In2Mg15La2 (space group R-3m) by r²SCAN → number of electrons outside the atoms per formula unit 12.55
SrCaLa2Ru (space group P4/mmm) by r²SCAN → number of electrons outside the atoms per formula unit 0.03
Cu2MgSr6 (space group Immm) by r²SCAN → number of electrons outside the atoms per formula unit 0.15
Bi6Sr5Ba5 (space group Amm2) by r2SCAN+rVV10 → number of electrons outside the atoms per formula unit 0.59
BiAu2Dy5 (space group I4/mcm) by r²SCAN → number of electrons outside the atoms per formula unit 0.11
Ba5Ga2Ge (space group I4/mcm) by r²SCAN → number of electrons outside the atoms per formula unit 0.02
MgY3C4 (space group Immm) by r²SCAN → number of electrons outside the atoms per formula unit 0.51
Sn2Ca5Sb (space group I4/mcm) by r²SCAN → number of electrons outside the atoms per formula unit 0.37
hcp Tm (space group P63/mmc) by r²SCAN → number of electrons outside the atoms per formula unit 0.04
Cm4O3Br4 (space group Pmm2) by r2SCAN+rVV10 → number of electrons outside the atoms per formula unit 0.11
RhMg11Y (space group C2/m) by r²SCAN → number of electrons outside the atoms per formula unit 3.98